DFT results

r²SCAN+rVV10 shifted to the HSE06 gap run on I1 N1 Zr1 in R-3m finished: refractive index extrapolated to infinite wavelength = 2.61, optical dielectric constant = 6.84, real part of the complex refractive index at 589 nm = 2.79, Δn(λ → ∞) = 0.020, optical birefringence at 589 nm = 0.013, absorption threshold for vertical transitions at α = 1 μm⁻¹ = 2.88 eV
r²SCAN+rVV10 shifted to the HSE06 gap run on Mo2 Se4 Te2 W1 in P3m1 finished: refractive index extrapolated to infinite wavelength = 3.66, optical dielectric constant = 13.4, real part of the complex refractive index at 589 nm = 4.29, Δn(λ → ∞) = 0.824, optical birefringence at 589 nm = 1.181, absorption threshold for vertical transitions at α = 1 μm⁻¹ = 1.54 eV